crystal, symmetry, method, HSE06 migration barrier of interstitial H along the lowest-energy path [eV]
LiMnVO4 (lithium manganese vanadium oxide), #63, "HSE06 (on a learned potential's structures, which DFT didn't relax again where its forces were small, with any size correction from that potential's own relaxations, and in HSE06's lattice)", 0.634